r2SCAN+U gives TlSr4Fe2O9 in Fmm2, orthorhombic a D(E_F) of 0.11 per eV per atom.
DFT (r2SCAN) predicts that LaYIr4 in F-43m, cubic has a D(E_F) of 0.40 per eV per atom.
DFT (r2SCAN) gives NdMn2Si2 in I4/mmm, tetragonal a D(E_F) of 0.63 per eV per atom.
r2SCAN+rVV10 gives Y6MgTe8 in Fm-3m, cubic a D(E_F) of 0.28 per eV per atom.
DFT (r2SCAN) gives La2Mg3Ni2In in Cm, monoclinic a D(E_F) of 0.43 per eV per atom.
DFT (r2SCAN) predicts that FePd3 in R-3m has a D(E_F) of 0.70 per eV per atom.
DFT (r2SCAN) gives ZnGa3Al4 in Pmna a D(E_F) of 0.36 per eV per atom.
DFT (r2SCAN) gives Y3Cu3Al8 in Immm, orthorhombic a D(E_F) of 0.38 per eV per atom.
DFT (r2SCAN) gives La2Fe in Pnma, orthorhombic a D(E_F) of 0.83 per eV per atom.
DFT (r2SCAN) gives LaAg2Sn2 in P4/nmm a D(E_F) of 0.44 per eV per atom.
DFT (r2SCAN) predicts that LaMgPd2 in Pmmn has a D(E_F) of 0.43 per eV per atom.
DFT (r2SCAN) predicts that PtAg5 in Cmmm, orthorhombic has a D(E_F) of 0.24 per eV per atom.